compound	space group	case	method	remark	result	experiment
Sc2CoRu	Fm-3m	-	r²SCAN	metallic, and in good metals electrons carry most of the heat	electronic thermal conductivity by Wiedemann Franz at 300 K 140 W/(m K); bulk over shear modulus 1.91; longitudinal sound speed 5.50 km/s; transverse sound speed 3.05 km/s; mean sound speed 3.40 km/s; Debye temperature 402 K; minimum lattice thermal conductivity 1.0 W/(m K)	-
NiPtAl2	Fm-3m	-	r²SCAN	metallic, and in good metals electrons carry most of the heat	electronic thermal conductivity by Wiedemann Franz at 300 K 75 W/(m K); bulk over shear modulus 3.48; longitudinal sound speed 5.22 km/s; transverse sound speed 2.38 km/s; mean sound speed 2.68 km/s; Debye temperature 338 K; minimum lattice thermal conductivity 1.0 W/(m K)	-
Hf4GaGe	I422	-	r²SCAN	metallic, and in good metals electrons carry most of the heat	electronic thermal conductivity by Wiedemann Franz at 300 K 23 W/(m K); bulk over shear modulus 1.47; longitudinal sound speed 4.58 km/s; transverse sound speed 2.73 km/s; mean sound speed 3.03 km/s; Debye temperature 335 K; minimum lattice thermal conductivity 0.77 W/(m K)	-
LaCuGa2Al	I-4m2	-	r²SCAN	metallic, and in good metals electrons carry most of the heat	electronic thermal conductivity by Wiedemann Franz at 300 K 38 W/(m K); bulk over shear modulus 1.60; longitudinal sound speed 5.02 km/s; transverse sound speed 2.93 km/s; mean sound speed 3.25 km/s; Debye temperature 361 K; minimum lattice thermal conductivity 0.84 W/(m K)	-
Pd5AlI2	I4/mmm	-	r2SCAN+rVV10	metallic, and in good metals electrons carry most of the heat	electronic thermal conductivity by Wiedemann Franz at 300 K (PBEsol) 13 W/(m K); bulk over shear modulus 1.53; longitudinal sound speed 3.01 km/s; transverse sound speed 1.78 km/s; mean sound speed 1.97 km/s; Debye temperature 215 K; minimum lattice thermal conductivity 0.49 W/(m K)	-
Ni3In2Sn	P6/mmm	-	r²SCAN	metallic, and in good metals electrons carry most of the heat	electronic thermal conductivity by Wiedemann Franz at 300 K 79 W/(m K); bulk over shear modulus 2.28; longitudinal sound speed 4.75 km/s; transverse sound speed 2.50 km/s; mean sound speed 2.79 km/s; Debye temperature 323 K; minimum lattice thermal conductivity 0.82 W/(m K)	-
ScTiCu4In2	P4/mmm	-	r²SCAN	metallic, and in good metals electrons carry most of the heat	electronic thermal conductivity by Wiedemann Franz at 300 K 49 W/(m K); bulk over shear modulus 2.18; longitudinal sound speed 5.00 km/s; transverse sound speed 2.67 km/s; mean sound speed 2.98 km/s; Debye temperature 356 K; minimum lattice thermal conductivity 0.93 W/(m K)	-
titanium silicocarbide MAX phase	-	at 300 K	r²SCAN	metallic, and in good metals electrons carry most of the heat; the lattice part leaves out scattering by electrons, so may be too high	electronic thermal conductivity by Wiedemann Franz at 300 K 39 W/(m K); lattice thermal conductivity 19 W/(m K); isotopically pure lattice thermal conductivity 20 W/(m K); lattice thermal conductivity in 100 nm grains 10 W/(m K); lattice thermal diffusivity 7.6 mm²/s; isochoric heat capacity 2.55 MJ/(m³ K); heat capacity weighted anharmonic linewidth percent of frequency 1.3	thermal conductivity 43 W/(m K) (ceramic, approximate typical value)
CaAu5	F-43m	-	r²SCAN	metallic, and in good metals electrons carry most of the heat	electronic thermal conductivity by Wiedemann Franz at 300 K 24 W/(m K); bulk over shear modulus 3.89; longitudinal sound speed 3.26 km/s; transverse sound speed 1.43 km/s; mean sound speed 1.61 km/s; Debye temperature 177 K; minimum lattice thermal conductivity 0.47 W/(m K)	-
TaPt2	Cmcm	-	r²SCAN	metallic, and in good metals electrons carry most of the heat	electronic thermal conductivity by Wiedemann Franz at 300 K 32 W/(m K); bulk over shear modulus 3.11; longitudinal sound speed 4.39 km/s; transverse sound speed 2.08 km/s; mean sound speed 2.34 km/s; Debye temperature 276 K; minimum lattice thermal conductivity 0.75 W/(m K)	-
NiCuIn4	P4/mmm	-	r²SCAN	metallic, and in good metals electrons carry most of the heat	electronic thermal conductivity by Wiedemann Franz at 300 K 140 W/(m K); bulk over shear modulus 2.13; longitudinal sound speed 4.08 km/s; transverse sound speed 2.19 km/s; mean sound speed 2.45 km/s; Debye temperature 268 K; minimum lattice thermal conductivity 0.64 W/(m K)	-
BaZnGa3	I-4m2	-	r²SCAN	metallic, and in good metals electrons carry most of the heat	electronic thermal conductivity by Wiedemann Franz at 300 K 29 W/(m K); bulk over shear modulus 1.54; longitudinal sound speed 4.02 km/s; transverse sound speed 2.38 km/s; mean sound speed 2.63 km/s; Debye temperature 279 K; minimum lattice thermal conductivity 0.62 W/(m K)	-